Calculated properties

Calculations on monoclinic Ni₄Rh₂Pt₃ (C2/m, monoclinic) with r²SCAN yield an energy above hull of 63 meV/atom, a cohesive energy of 5.20 eV/atom, a states at Fermi level of 0.96 per eV per atom, an unenhanced Sommerfeld coefficient of 20.43 mJ/(mol K²), a density of 14.4 g/cm³ and a formation energy with spin-orbit coupling of -0.028 eV/atom.